First-principles data

Compound; Symmetry; Theory; Spin moment of Co [μB]
CoNb2O6; Pbcn; PBEsol; 2.40